First-principles data

* Y2Ag3Zn (Pmm2): DFT-r2SCAN interband ε$_2$ at 0.5 eV 108, interband ε$_2$ at 0.75 eV 59, interband ε$_2$ at 1 eV 33, interband ε$_2$ at 1.25 eV 23, interband ε$_2$ at 1.5 eV 18, interband ε$_2$ at 2 eV 10
* CuCr5S8 (F-43m): DFT-r2SCAN interband ε$_2$ at 3 eV 9.0, interband ε$_2$ at 5 eV 6.8
* Ba2Pt3AuGa4 (P-4m2): DFT-r2SCAN interband ε$_2$ at 0.5 eV 70, interband ε$_2$ at 0.75 eV 56, interband ε$_2$ at 1 eV 35, interband ε$_2$ at 1.25 eV 26, interband ε$_2$ at 1.5 eV 26, interband ε$_2$ at 2 eV 14
* Ag2Au8In3 (C2/m): DFT-r2SCAN interband ε$_2$ at 0.5 eV 112, interband ε$_2$ at 0.75 eV 51, interband ε$_2$ at 1 eV 28, interband ε$_2$ at 1.25 eV 20, interband ε$_2$ at 1.5 eV 18, interband ε$_2$ at 2 eV 11
* AuScSi (P-6m2, no. 187): DFT-r2SCAN interband ε$_2$ at 3 eV 18, interband ε$_2$ at 5 eV 10
* Al$_2$NNb$_3$Ni (Fd-3m, no. 227): DFT-r2SCAN interband ε$_2$ at 0.5 eV 75, interband ε$_2$ at 0.75 eV 52, interband ε$_2$ at 1 eV 43, interband ε$_2$ at 1.25 eV 24, interband ε$_2$ at 1.5 eV 31, interband ε$_2$ at 2 eV 20
* Sn4SbTeSe2 (P2/m): r²SCAN+rVV10 interband ε$_2$ at 0.5 eV 27, interband ε$_2$ at 0.75 eV 7.5, interband ε$_2$ at 1 eV 11, interband ε$_2$ at 1.25 eV 35, interband ε$_2$ at 1.5 eV 70, interband ε$_2$ at 2 eV 38
* AgInMgY (F-43m, no. 216): DFT-r2SCAN interband ε$_2$ at 0.5 eV 12, interband ε$_2$ at 0.75 eV 13, interband ε$_2$ at 1 eV 22, interband ε$_2$ at 1.25 eV 29, interband ε$_2$ at 1.5 eV 21, interband ε$_2$ at 2 eV 15